First-principles data

rVV10 predicts that a sheet of HfZrSSe3 [Cm] (3 layers) (remark: doubtful) has a conduction band minimum below the vacuum level of 5.28 eV. r²SCAN+U gives ZnCoSnO4 [Imma] (at 600 K) a lattice thermal conductivity κ_L in the a direction of 8.4 W/m·K, a phonon thermal conductivity along b of 11 W/m·K and a lattice thermal conductivity along the c axis of 9.0 W/m·K.